Within r²SCAN, HfMnCo₂Ir₂Al₂ (P4̄m2) is found to have a shear modulus of 99.9 GPa, an E-modulus of 257 GPa, a Poisson's ratio (μ) of 0.29, a ρ of 11.9 g/cc, a bulk modulus −V(∂P/∂V) of 201 GPa and an A_U of 0.57.